Simulation summary

## Al1 Ca1 N3 Si1 [No. 4], T = 300 K
r²SCAN results
frequency below which heat is carried (50%): 77 cm-1
frequency below which heat is carried (90%): 303 cm-1

## Ho6WO12 [R-3], at 600 K
r²SCAN results
frequency below which heat is carried (50%): 53 cm-1
frequency below which heat is carried (90%): 191 cm-1

## Ag2 F8 Mg3 [No. 12], T = 300 K
r²SCAN results
frequency below which heat is carried (50%): 48 cm-1
frequency below which heat is carried (90%): 290 cm-1

## B3 BeS, T = 600 K
r²SCAN results
frequency below which heat is carried (50%): 157 cm-1
frequency below which heat is carried (90%): 266 cm-1

## Ca3Mg2Cu2As4 [P-3m1], at 300 K
r²SCAN results
frequency below which heat is carried (50%): 67 cm-1
frequency below which heat is carried (90%): 131 cm-1

## Bi1 O7 Sr4 [No. 4], T = 300 K
r²SCAN results
frequency below which heat is carried (50%): 36 cm-1
frequency below which heat is carried (90%): 112 cm-1

## Tm2O3 [Ia-3], at 600 K
r²SCAN results
frequency below which heat is carried (50%): 48 cm-1
frequency below which heat is carried (90%): 119 cm-1

## Fe1 O6 Sb1 Zn2 [No. 146], T = 300 K
r2SCAN+U results
frequency below which heat is carried (50%): 63 cm-1
frequency below which heat is carried (90%): 186 cm-1

## CaTaWO6 [P42nm], at 300 K
r2SCAN+U results
frequency below which heat is carried (50%): 61 cm-1
frequency below which heat is carried (90%): 177 cm-1

## Ir1 O6 Pd1 Sr2 [No. 12], T = 600 K
r²SCAN results
frequency below which heat is carried (50%): 52 cm-1
frequency below which heat is carried (90%): 153 cm-1

## Ca2Sb2O7 [Fd-3m], at 600 K
r²SCAN results
frequency below which heat is carried (50%): 82 cm-1
frequency below which heat is carried (90%): 254 cm-1

## Mg1 O6 Pt1 Te1 [No. 102], T = 600 K
r²SCAN results
frequency below which heat is carried (50%): 81 cm-1
frequency below which heat is carried (90%): 164 cm-1

## marcasite-type NiSe2 [Pnnm], at 600 K
r²SCAN results
frequency below which heat is carried (50%): 82 cm-1
frequency below which heat is carried (90%): 140 cm-1

## Ni1 O4 Te1 [No. 14], T = 600 K
r2SCAN+U results
frequency below which heat is carried (50%): 93 cm-1
frequency below which heat is carried (90%): 209 cm-1

## 2H-WS2, T = 600 K
r2SCAN+rVV10 results
frequency below which heat is carried (50%): 107 cm-1
frequency below which heat is carried (90%): 147 cm-1

## Ga1 Se1 [No. 12], T = 300 K
r2SCAN+rVV10 results
frequency below which heat is carried (50%): 42 cm-1
frequency below which heat is carried (90%): 95 cm-1

## AlTiN2 [P4/mmm], at 600 K
r²SCAN results
frequency below which heat is carried (50%): 169 cm-1
frequency below which heat is carried (90%): 341 cm-1

## Cr1 Cu1 S3 Sr1 [No. 11], T = 600 K
r²SCAN results
frequency below which heat is carried (50%): 45 cm-1
frequency below which heat is carried (90%): 169 cm-1

## BaSr2Mn2Si4O14 [C2], at 300 K
r2SCAN+U results
frequency below which heat is carried (50%): 58 cm-1
frequency below which heat is carried (90%): 172 cm-1

## Nb2 Ni1 S4 Se2 [No. 12], T = 300 K
r2SCAN+rVV10 results
frequency below which heat is carried (50%): 54 cm-1
frequency below which heat is carried (90%): 135 cm-1

## Sm2ThS5 [Pnma], at 600 K
r²SCAN results
frequency below which heat is carried (50%): 36 cm-1
frequency below which heat is carried (90%): 105 cm-1

## colquiriite-type LiCaCrF6, T = 300 K
r2SCAN+U results
frequency below which heat is carried (50%): 65 cm-1
frequency below which heat is carried (90%): 191 cm-1

## BiMgO3 [R3], at 600 K
r²SCAN results
frequency below which heat is carried (50%): 41 cm-1
frequency below which heat is carried (90%): 183 cm-1

## Bi1 Hf2 In1 Ni2 [No. 122], T = 300 K
r²SCAN results
frequency below which heat is carried (50%): 56 cm-1
frequency below which heat is carried (90%): 109 cm-1

## O8 Se2 Sr1 Zn1 [No. 148], T = 300 K
r²SCAN results
frequency below which heat is carried (50%): 53 cm-1
frequency below which heat is carried (90%): 201 cm-1

## B2 RhAl, T = 600 K
r²SCAN results
frequency below which heat is carried (50%): 109 cm-1
frequency below which heat is carried (90%): 196 cm-1

## Hf5 Si4 [No. 92], T = 300 K
r²SCAN results
frequency below which heat is carried (50%): 53 cm-1
frequency below which heat is carried (90%): 78 cm-1

## rock-salt TaC [Fm-3m], at 300 K
r²SCAN results
frequency below which heat is carried (50%): 117 cm-1
frequency below which heat is carried (90%): 150 cm-1

## TbS2 [P21/c], at 600 K
r²SCAN results
frequency below which heat is carried (50%): 51 cm-1
frequency below which heat is carried (90%): 136 cm-1

## O1 Zr3 [No. 182], T = 300 K
r²SCAN results
frequency below which heat is carried (50%): 88 cm-1
frequency below which heat is carried (90%): 152 cm-1

## Pt2 S6 Sn1 [No. 12], T = 300 K
r2SCAN+rVV10 results
frequency below which heat is carried (50%): 65 cm-1
frequency below which heat is carried (90%): 125 cm-1

## F4 La2 Te1 [No. 166], T = 600 K
r²SCAN results
frequency below which heat is carried (50%): 59 cm-1
frequency below which heat is carried (90%): 150 cm-1